First-principles data

formula; space group; functional; remark; energy of mixing from YNbO4 and YVO4 in the I41/a structure [meV/atom]
Y2NbVO8; I-4; DFT-r2SCAN; doubtful: the cell and its end members may not have kept one structure; 6.200